Calculated properties

beta-sodium azide, +1.6% equibiaxial strain in (0001) by HSE06@PBE => theoretical bandgap energy 5.3 eV
orthorhombic Al2BeS4 in Pnma by r²SCANh => theoretical bandgap energy 3.7 eV